We ran r2SCAN on tetragonal YbSr₄F₁₀ (I4/mmm) and found that its colour CIELAB (L*) is 21, its colour CIELAB (a*) is 6, its colour CIELAB (b*) is -3 and its colour CIELAB (C*) is 7.
We ran r2SCAN on La4Cu3In (Pmm2) and found that its colour CIELAB (L*) is 81, its colour CIELAB (a*) is -3, its colour CIELAB (b*) is 9 and its colour CIELAB (C*) is 10.
We ran r2SCAN on hexagonal Ga₅NiLa₃ (P-62m) and found that its colour CIELAB (L*) is 81, its colour CIELAB (a*) is 2, its colour CIELAB (b*) is 1 and its colour CIELAB (C*) is 2.
We ran r2SCAN on tetragonal Zn₂Zr₂Hf (P4/mbm) and found that its colour CIELAB (L*) is 71, its colour CIELAB (a*) is 6, its colour CIELAB (b*) is 6 and its colour CIELAB (C*) is 8.
We ran r2SCAN on hexagonal PtScY (P-62m) and found that its colour CIELAB (L*) is 71, its colour CIELAB (a*) is 2, its colour CIELAB (b*) is 6 and its colour CIELAB (C*) is 6.
When cubic Sn₄V (Im-3m) is calculated with r2SCAN, the colour CIELAB (L*) is 79, the colour CIELAB (a*) is 7, the colour CIELAB (b*) is -3 and the colour CIELAB (C*) is 7.
When rhombohedral Ni₇Gd₂ (R-3m) is calculated with r2SCAN, the colour CIELAB (L*) is 82, the colour CIELAB (a*) is 0.00, the colour CIELAB (b*) is 4 and the colour CIELAB (C*) is 4.
When tetragonal AgMgScY (P4mm) is calculated with r2SCAN, the colour CIELAB (L*) is 77, the colour CIELAB (a*) is 3, the colour CIELAB (b*) is 3 and the colour CIELAB (C*) is 5.
We ran r2SCAN on Fe4Pt (I4/m) and found that its colour CIELAB (L*) is 81 and its colour CIELAB (b*) is 6.
When Ca2YMg9 (R-3m) is calculated with r2SCAN, the colour CIELAB (L*) is 85, the colour CIELAB (a*) is -1, the colour CIELAB (b*) is -2 and the colour CIELAB (C*) is 2.
When cubic AlIrCoV (F-43m) is calculated with r2SCAN, the colour CIELAB (L*) is 79, the colour CIELAB (a*) is -3, the colour CIELAB (b*) is -8 and the colour CIELAB (C*) is 9.
We ran r2SCAN on tetragonal Pd₄LaSe₂ (P4₂/mnm) and found that its colour CIELAB (L*) is 75, its colour CIELAB (a*) is 1, its colour CIELAB (b*) is 6 and its colour CIELAB (C*) is 6.
When orthorhombic Pd₃BaGe (Imma) is calculated with r2SCAN, the colour CIELAB (L*) is 76, the colour CIELAB (a*) is 0.00, the colour CIELAB (b*) is -3 and the colour CIELAB (C*) is 3.
We ran r2SCAN on hexagonal SnIr₂Mg₄Si (P-6m2) and found that its colour CIELAB (L*) is 76, its colour CIELAB (a*) is 0.00, its colour CIELAB (b*) is 6 and its colour CIELAB (C*) is 6.
When rhombohedral PdCs₆Sb₂ (R-3m) is calculated with r2SCAN+rVV10, the colour CIELAB (L*) is 61, the colour CIELAB (a*) is -4, the colour CIELAB (b*) is -6 and the colour CIELAB (C*) is 8.
We ran r2SCAN on Li3SmSb2 (P-3m1) and found that its colour CIELAB (L*) is 69, its colour CIELAB (a*) is 4, its colour CIELAB (b*) is 0.00 and its colour CIELAB (C*) is 4.